Calculated properties

crystal & system & functional & remark & result \\
\hline
amorphous Si$_{40}$N$_{40}$O$_{20}$ & native N interstitial (N$_{\mathrm{i}}$), mean over sites & HSE06 hybrid DFT & this method missed its lab check in oxides; a learned potential made the glass; only 3 of 6 sites gave a value & vertical transition level (-2 → -1) relative to the valence band maximum 0.83 eV; unrelaxed charge transition level, energy below E$_{CBM}$, -2 → -1 in the -2 geometry 3.99 eV \\
amorphous Ti$_{33.33}$O$_{66.67}$ & Ge substituting for Ti (Ge$_{\mathrm{Ti}}$), mean over sites & HSE06 hybrid DFT & this method missed its lab check; a learned potential made the glass; only 2 of 6 sites gave a value & vertical transition level (-2 → -1) relative to the valence band maximum 1.99 eV; unrelaxed charge transition level, energy below E$_{CBM}$, -2 → -1 in the -2 geometry 2.23 eV \\
amorphous Hf$_{12.5}$Al$_{25}$O$_{62.5}$ & P substituting for O (P$_{\mathrm{O}}$), mean over sites & HSE06 hybrid DFT & this method missed its lab check; a learned potential made the glass & vertical transition level (0 → +1) relative to the valence band maximum 0.86 eV; unrelaxed charge transition level, energy below E$_{CBM}$, 0 → +1 in the 0 geometry 4.87 eV; vertical transition level (0 → -1) relative to the valence band maximum 4.02 eV; unrelaxed charge transition level, energy below E$_{CBM}$, 0 → -1 in the 0 geometry 1.71 eV; vertical transition level (-1 → 0) relative to the valence band maximum 1.61 eV; unrelaxed charge transition level, energy below E$_{CBM}$, -1 → 0 in the -1 geometry 4.12 eV \\
amorphous SnO2 & interstitial Cu, mean over sites & HSE06 hybrid DFT & this method missed its lab check; a learned potential made the glass & vertical transition level (+3 → +2) relative to the valence band maximum 1.70 eV; unrelaxed charge transition level, energy below E$_{CBM}$, +3 → +2 in the +3 geometry 0.60 eV; vertical transition level (+1 → +2) relative to the valence band maximum 0.82 eV; unrelaxed charge transition level, energy below E$_{CBM}$, +1 → +2 in the +1 geometry 1.48 eV \\
amorphous Mg$_{14.29}$Al$_{28.57}$O$_{57.14}$ & W substituting for Al (W$_{\mathrm{Al}}$), mean over sites & HSE06 hybrid DFT & this method missed its lab check; a learned potential made the glass; often inside a band & vertical transition level (+1 → 0) relative to the valence band maximum 5.37 eV; unrelaxed charge transition level, energy below E$_{CBM}$, +1 → 0 in the +1 geometry -0.20 eV \\
amorphous Si$_{33.33}$O$_{66.67}$ & Te substituting for Si (Te$_{\mathrm{Si}}$), mean over sites & HSE06 hybrid DFT & this method missed its lab check; a learned potential made the glass; HSE06 spreads holes too much in silica; often inside a band & vertical transition level (0 → -1) relative to the valence band maximum 7.44 eV; unrelaxed charge transition level, energy below E$_{CBM}$, 0 → -1 in the 0 geometry 0.05 eV \\
amorphous Al$_{40}$O$_{60}$ & Mo substituting for Al (Mo$_{\mathrm{Al}}$), mean over sites & HSE06 hybrid DFT & this method missed its lab check; a learned potential made the glass & vertical transition level (+3 → +2) relative to the valence band maximum 2.22 eV; unrelaxed charge transition level, energy below E$_{CBM}$, +3 → +2 in the +3 geometry 3.24 eV; vertical transition level (+2 → +1) relative to the valence band maximum 3.91 eV; unrelaxed charge transition level, energy below E$_{CBM}$, +2 → +1 in the +2 geometry 1.55 eV; vertical transition level (+1 → +2) relative to the valence band maximum 0.76 eV; unrelaxed charge transition level, energy below E$_{CBM}$, +1 → +2 in the +1 geometry 4.70 eV \\
amorphous Ga$_{40}$O$_{60}$ & B substituting for Ga (B$_{\mathrm{Ga}}$), mean over sites & HSE06 hybrid DFT & this method missed its lab check; a learned potential made the glass; only 3 of 6 sites gave a value & vertical transition level (+1 → 0) relative to the valence band maximum 2.80 eV; unrelaxed charge transition level, energy below E$_{CBM}$, +1 → 0 in the +1 geometry 1.01 eV \\
amorphous Zr$_{33.33}$O$_{66.67}$ & Eu substituting for Zr (Eu$_{\mathrm{Zr}}$), mean over sites & HSE06 hybrid DFT & this method missed its lab check; a learned potential made the glass; only 1 of 6 sites gave a value & vertical transition level (-1 → 0) relative to the valence band maximum 0.01 eV; unrelaxed charge transition level, energy below E$_{CBM}$, -1 → 0 in the -1 geometry 5.34 eV \\